Simulation summary

Q: What does MACE-MPA-0 (machine-learned potential) give for tetragonal AgLuO [P4/nmm, No. 129]?
A: The cell volume (6 atoms) is 104.7 Å³.